Simulation summary

Compound, Symmetry, Theory, Result
ZrSc8Te, Cmc21, PBEsol, unit cell volume (40 atoms) 926.8 Å³
SnHf2Ba3O9, P-3m1, MACE-MPA-0 (machine-learned potential), unit cell volume (Z = 1) 221.4 Å³